- D019 MoRh3 [P63/mmc]: r2SCAN meta-GGA shear modulus 143 GPa, Young's modulus 370 GPa
- Ba2LaYPd4 [P2/c]: r2SCAN meta-GGA shear modulus 16 GPa, Young's modulus 41 GPa
- NiGeSe3 [C2/m]: r2SCAN+rVV10 shear modulus 15.5 GPa, Young's modulus 39.2 GPa, Poisson ratio 0.27, density 5.26 g/cm³, hydrostatic bulk modulus 21.8 GPa, universal anisotropy index 4.7
- HfRhIrGa [I-4m2]: r2SCAN meta-GGA shear modulus 92.3 GPa, Young's modulus 243 GPa, Poisson ratio 0.32, density 14.6 g/cm³, hydrostatic bulk modulus 221 GPa, universal anisotropy index 0.54
- chromium fluoride (CrF) [No. 62]: r2SCAN+U shear modulus 24 GPa, Young's modulus 63 GPa
- ordered Mg0.2Hg0.8S [No. 119]: r2SCAN+rVV10 shear modulus 14.3 GPa, Young's modulus 39.9 GPa, Poisson ratio 0.39, density 6.57 g/cm³, hydrostatic bulk modulus 61.5 GPa, universal anisotropy index 1.5
- Ba3Fe2TiO8 [Ama2]: r2SCAN+U shear modulus 61.8 GPa, Young's modulus 156 GPa, Poisson ratio 0.26, density 5.78 g/cm³, hydrostatic bulk modulus 109 GPa, universal anisotropy index 0.36
- AgGaTeSe [No. 9]: r2SCAN+rVV10 shear modulus 17.0 GPa, Young's modulus 46.1 GPa, Poisson ratio 0.36, density 5.86 g/cm³, hydrostatic bulk modulus 54.4 GPa, universal anisotropy index 0.83
- Ta-Fe-Ga compound Ta6FeGa2 [No. 189]: r2SCAN meta-GGA shear modulus 102 GPa, Young's modulus 263 GPa, Poisson ratio 0.28, density 14.4 g/cm³, hydrostatic bulk modulus 204 GPa, universal anisotropy index 0.19
- Ti3Fe2Ag [P4/mmm]: r2SCAN meta-GGA shear modulus 56.3 GPa, Young's modulus 147 GPa, Poisson ratio 0.30, density 6.84 g/cm³, hydrostatic bulk modulus 122 GPa, universal anisotropy index 0.19
- D022 Pd3In: r2SCAN meta-GGA shear modulus 48.1 GPa, Young's modulus 131 GPa, Poisson ratio 0.36, density 11.3 g/cm³, hydrostatic bulk modulus 161 GPa, universal anisotropy index 1.6
- calcium zirconium niobium nitride (Ca3Zr2NbN6) [No. 12]: r2SCAN meta-GGA shear modulus 140 GPa, Young's modulus 335 GPa, Poisson ratio 0.20, density 5.17 g/cm³, hydrostatic bulk modulus 185 GPa, universal anisotropy index 0.05